1. Sc2Ag3Zn4 (space group P-3m1): r²SCAN real relative permittivity (n² − k²) at 633 nm -5.7, imaginary part of the relative permittivity at 633 nm 14